DFT-r2SCAN predicts that Mn3AlC2 (space group P63/mmc) has a shear elastic modulus of 118 GPa, a tensile modulus of 289 GPa, a Poisson's ratio ν of 0.23, a volumetric mass density of 5.69 g/cm³, a bulk modulus of 177 GPa and a universal anisotropic index of 0.11. DFT-r2SCAN predicts that monoclinic Cu₂CdSiSeS₃ (space group Cm) has a shear elastic modulus of 29.7 GPa, a tensile modulus of 79.0 GPa, a Poisson's ratio ν of 0.33, a volumetric mass density of 4.63 g/cm³, a bulk modulus of 77.3 GPa and a universal anisotropic index of 0.82. DFT-r2SCAN predicts that hexagonal Ti₄InC₂Se (space group P-6m2) has a shear elastic modulus of 114 GPa, a tensile modulus of 273 GPa, a Poisson's ratio ν of 0.20, a volumetric mass density of 5.96 g/cm³, a bulk modulus of 149 GPa and a universal anisotropic index of 0.02. DFT-r2SCAN gives orthorhombic YMg₁₄Al (space group Amm2) a shear elastic modulus of 18.3 GPa, a tensile modulus of 47.9 GPa, a Poisson's ratio ν of 0.31, a volumetric mass density of 2.07 g/cm³, a bulk modulus of 41.8 GPa and a universal anisotropic index of 1.3. DFT-r2SCAN gives rhombohedral Ag₃Au₃Ge₄Si₆P₁₂ (space group R3m) a shear elastic modulus of 46 GPa and a tensile modulus of 117 GPa. DFT-r2SCAN predicts that tetragonal FePd₃Al₄ (space group P4/mmm) has a shear elastic modulus of 72.1 GPa, a tensile modulus of 188 GPa, a Poisson's ratio ν of 0.30, a volumetric mass density of 7.34 g/cm³, a bulk modulus of 158 GPa and a universal anisotropic index of 1.0. DFT-r2SCAN gives tetragonal Ba₄SnF₁₀ (space group I4/m) a shear elastic modulus of 24.0 GPa, a tensile modulus of 63.9 GPa, a Poisson's ratio ν of 0.33, a volumetric mass density of 4.98 g/cm³, a bulk modulus of 64.0 GPa and a universal anisotropic index of 0.02. r2SCAN+rVV10 predicts that monoclinic C₁₀H₁₇Br₂N₃ (space group P2₁) has a shear elastic modulus of 6.3 GPa, a tensile modulus of 16.1 GPa, a Poisson's ratio ν of 0.29, a volumetric mass density of 1.78 g/cm³, a bulk modulus of 12.3 GPa and a universal anisotropic index of 0.70. DFT-r2SCAN gives rhombohedral V₂MoCr (space group R-3m) a shear elastic modulus of 83.1 GPa, a tensile modulus of 210 GPa, a Poisson's ratio ν of 0.26, a volumetric mass density of 7.65 g/cm³, a bulk modulus of 144 GPa and a universal anisotropic index of 0.49. r2SCAN+rVV10 predicts that monoclinic Hg₃TeSe₂ (space group Cc) has a shear elastic modulus of 13 GPa and a tensile modulus of 35 GPa. r2SCAN+rVV10 predicts that triclinic C₁₂H₁₂BiCl₃N₂ (space group P-1) has a shear elastic modulus of 6.8 GPa, a tensile modulus of 18.0 GPa, a Poisson's ratio ν of 0.32, a volumetric mass density of 2.29 g/cm³, a bulk modulus of 11.6 GPa and a universal anisotropic index of 18. DFT-r2SCAN predicts that orthorhombic BaPd₂In₃ (space group Cmcm) has a shear elastic modulus of 24.2 GPa, a tensile modulus of 64.6 GPa, a Poisson's ratio ν of 0.34, a volumetric mass density of 7.96 g/cm³, a bulk modulus of 63.6 GPa and a universal anisotropic index of 0.58. r2SCAN+rVV10 predicts that monoclinic GdPSeS₃ (space group P2₁/m) has a shear elastic modulus of 10.7 GPa, a tensile modulus of 28.4 GPa, a Poisson's ratio ν of 0.32, a volumetric mass density of 4.19 g/cm³, a bulk modulus of 22.7 GPa and a universal anisotropic index of 4.0. DFT-r2SCAN predicts that tetragonal ZnAu₂O₄ (space group I4₁/amd) has a shear elastic modulus of 29 GPa and a tensile modulus of 78 GPa. DFT-r2SCAN predicts that orthorhombic Nb₁₀Si₃B₃ (space group Fmm2) has a shear elastic modulus of 155 GPa, a tensile modulus of 377 GPa, a Poisson's ratio ν of 0.22, a volumetric mass density of 7.39 g/cm³, a bulk modulus of 222 GPa and a universal anisotropic index of 0.04. DFT-r2SCAN gives tetragonal Ba₂Pd₅P (space group I4mm) a shear elastic modulus of 25.8 GPa, a tensile modulus of 70.3 GPa, a Poisson's ratio ν of 0.36, a volumetric mass density of 7.73 g/cm³, a bulk modulus of 84.0 GPa and a universal anisotropic index of 0.15.